DFT results

| compound | space group | theory | result |
|---|---|---|---|
| Pt3As2 | C2/c, #15 | r²SCAN | volume of the conventional unit cell 342.6 Å³; number of atoms in the cell 20; volume per atom 17.13 Å³ |
| CaK2H4 | I4/mmm, #139 | LDA | conventional cell volume (14 atoms) 252.3 Å³ |
| Y2AlGaW2O12 | P-3 | PBEsol | volume of the conventional unit cell 200.9 Å³; number of formula units Z 1 |
| CuAsTe | P-3m1, #164 | HSE06 | unit cell volume (6 atoms) 150.9 Å³; volume per atom 25.15 Å³ |
| Zn2BaO3 | Immm, #71 | PBEsol | cell volume V (Z = 2) 157.5 Å³ |
| CsCl-type PdLi | Pm-3m, #221 | r²SCAN | conventional cell volume 25.92 Å³; number of atoms in the cell 2 |
| MoAsI | P-6m2, #187 | rev-vdW-DF2 | unit cell volume (6 atoms) 129.8 Å³ |
| low-cristobalite AlPO4 | C2221, #20 | r²SCAN | unit cell volume 351.6 Å³; number of atoms in the cell 24 |
| YSb3Te6 | P21/m, #11 | r2SCAN+rVV10 | cell volume 669.4 Å³; number of atoms in the cell 20 |
| AlCu2Ba | R-3m, #166 | vdW-DF3-opt2 | unit cell volume (hexagonal axes) 269.3 Å³; number of formula units Z 3 |
| NaCsO | P21/c, #14 | r²SCAN | unit cell volume (12 atoms) 279.0 Å³; volume per atom 23.25 Å³ |
| β-TiPt | - | r²SCAN | conventional cell volume (Z = 1) 31.66 Å³ |
| ScOs2 | P63/mmc | optB86b-vdW | unit cell volume 198.1 Å³; number of atoms in the cell 12 |
| RuZrN2 | R-3m, #166 | CHGNet 0.3.0 (machine-learned potential) | unit-cell volume (hexagonal axes) 134.2 Å³; number of formula units Z 3 |
| CaRu4Si2 | Cmmm | r²SCAN | unit-cell volume (Z = 2) 219.0 Å³; volume per atom 15.64 Å³ |
| CuCoTi2 | P4/mmm, #123 | PBEsol | cell volume 53.19 Å³; number of atoms in the cell 4 |
| Au2Ag9Pd | P4/mmm, #123 | r²SCAN | cell volume V 204.8 Å³; number of atoms in the cell 12 |
| Pt4SiGe | Pmn21, #31 | PBEsol | cell volume 179.3 Å³; number of formula units Z 2 |
| ScPb2SbO6 | P4/mmm | PBE | conventional cell volume 137.8 Å³; number of atoms in the cell 10 |
| CdIn4As4Se | R3m | HSE06+D3 | volume of the unit cell (hexagonal axes) 823.2 Å³; number of formula units Z 3; volume per atom 27.44 Å³ |
| ordered SnTe0.25S0.75 | Pm, #6 | r2SCAN+rVV10 | cell volume 214.9 Å³; number of atoms in the cell 8 |
| ZnCu2Ti | Fm-3m, #225 | PBEsol | volume of the unit cell (Z = 4) 205.9 Å³; volume per atom 12.87 Å³ |
| NaBH4 | Cmc21, #36 | PBE | unit cell volume 256.8 Å³; number of atoms in the cell 24 |
| In2Cd4O7 | P63/mmc, #194 | r²SCAN | unit cell volume 394.4 Å³; number of formula units Z 2; volume per atom 15.17 Å³ |